Computed values

SrIn2Se2S2 (space group Cccm), holes / HSE06 with spin–orbit coupling / Seebeck coefficient S at T = 600 K and doping concentration 1e+18 cm⁻³ 678 μV K⁻¹ / Seebeck coefficient S at T = 600 K and doping concentration 1e+19 cm⁻³ 480 μV K⁻¹ / Seebeck coefficient S at T = 600 K and doping concentration 1e+20 cm⁻³ 286 μV K⁻¹ / Seebeck coefficient S at T = 600 K and doping concentration 1e+21 cm⁻³ 114 μV K⁻¹
ZnNiFe₄O₈ (space group R3m), absolute temperature 300 K / r²SCAN+U / median phonon MFP for thermal transport 180 nm / median vg of heat-carrying phonons 3.8 km s⁻¹ / median lifetime of heat-carrying phonons 42 ps
U2NiSb4 (space group P-4m2) / r2SCAN meta-GGA / mean E_vac for a set of vacancies 1.24 eV
EuUI₆ (space group C2/c) / r²SCAN+rVV10 / net magnetization 1.12 Bohr magnetons per atom
Hf₂GaSb₃ (space group P-4m2) / r2SCAN meta-GGA / enthalpy of formation -0.51 eV/atom
FePt₄ (space group I4/m) / r2SCAN meta-GGA / incompressibility 247 GPa
Ca₃CdF₈ (space group Pm-3m) / DFT (PBEsol) / S-wave velocity of the polycrystalline material 3.109 km s⁻¹ / Debye temperature derived from elastic moduli 437.6 K
calcium carbodiimide (space group R-3m), Dy_Ca, Δμ at the growth limit of lowest defect ΔHf / r²SCAN with HSE06 band edges (remark: further charges may be stable) / defect formation energy at the valence band maximum (q = +1) -2.00 eV / defect formation energy at the valence band maximum (q = -1) 5.99 eV